Computed values

MoTe2(0001) (P63/mmc) on La4Ti3O12(0001) (R-3)
functional: r2SCAN+rVV10
work of separation W_sep: 0.41 J m⁻²
shortest interatomic distance across the interface: 3.39 Å
interface dipole potential: 0.30 eV

VB2(10-11) (P6/mmm) on YTaO4(010) (P2/c)
functional: r2SCAN+rVV10
remark: this method failed a lab check: work of separation
work of separation W_sep: 0.784 J m⁻²

GaP(110) (F-43m) on CuGaSe2(110) (I-42d)
functional: r2SCAN+rVV10
ideal work of separation: 1.56 J m⁻²
shortest interatomic distance across the interface: 2.21 Å
interface dipole energy: 0.01 eV

YSi2(001) (I41/amd) on MnPt(001) (P4/mmm)
functional: r2SCAN+rVV10
work of separation W_sep: 4.80 J m⁻²
shortest interatomic distance across the interface: 2.39 Å
contact potential difference (CPD): -0.65 eV

GeO2(100) (P42/mnm) on ZrO2(110) (P21/c)
functional: r2SCAN+rVV10
work of separation W_sep: 0.870 J m⁻²
shortest interatomic distance across the interface: 1.81 Å
interface dipole potential: 1.99 eV

Fm-3m NbN(100) on P6/mmm TaB2(10-12)
functional: r2SCAN+rVV10
work of separation W_sep: 4.00 J m⁻²
shortest interatomic distance across the interface: 2.10 Å
contact potential difference (CPD): -0.944 eV

baryte-structured BaSO4(100) covered by Ag(111)
functional: r2SCAN+rVV10
remark: this method failed a lab check: a work of adhesion's change between two substrates
work of separation W_sep: 0.38 J m⁻²
W_adh (upper limit 2 × metal surface energy): 0.38 J m⁻²
Young contact angle θY: 134 °

Pnma IrSi(010) on F-43m ZnSe(110)
functional: r2SCAN+rVV10
remark: this method failed a lab check: work of separation
work of separation W_sep: 1.19 J m⁻²

Pt2Si(112) (I4/mmm) on ScAuSn(110) (F-43m)
functional: r2SCAN+rVV10
remark: this method failed a lab check: work of separation
work of separation W_sep: 2.65 J m⁻²

IrO2(110) (P42/mnm) on CrB(010) (Cmcm)
functional: r2SCAN+rVV10
work of separation W_sep: 3.95 J m⁻²
shortest interatomic distance across the interface: 1.73 Å
contact potential difference (CPD): 1.86 eV

RbNdS2(10-14) (R-3m) on HgCdTe2(112) (P-4m2) [zincblende (110)]
functional: r2SCAN+rVV10
work of separation W_sep: 0.382 J m⁻²
shortest interatomic distance across the interface: 2.59 Å
interface dipole potential: -1.05 eV

LaNi2(111) (Fd-3m) on Ti(0001) (P63/mmc)
functional: r2SCAN+rVV10
work of separation W_sep: 3.04 J m⁻²
shortest interatomic distance across the interface: 2.63 Å
contact potential difference (CPD): -1.28 eV